First-principles data

## VP₂O₇ in Fdd2, Va_V⁰, V-rich
r2SCAN+U results
defect formation energy: 11.46 eV

## Ag₂RhCl₆ in R3̄, v_Rh⁰, 36-atom cell, from the pure elements
rVV10 results
defect formation energy: 2.68 eV

## K₂Cd₃SnP₄ in P1, Cuᵢ⁰, 30-atom cell, from the pure elements
PET-MAD-S 1.6 (machine-learned potential) results
defect formation energy: 1.00 eV

## MgSc2Al9 in P4/mmm, neutral Sc-on-Mg antisite, 48-atom cell, from the pure elements
OFR2 results
remark: doubtful: it includes the strain energy of another functional's geometry
defect formation energy: -1.96 eV